[r2SCAN] HfAuGe2 (space group P4/nmm): interband ε2 (0.5 eV) = 54, interband ε2 (0.75 eV) = 57, interband ε2 (1 eV) = 52, interband ε2 (1.25 eV) = 38, interband ε2 (1.5 eV) = 29, interband ε2 (2 eV) = 23